First-principles data

r2SCAN+rVV10 run on KSbO2 in C2/c, #15 finished: net magnetic moment = 0.0 μB per atom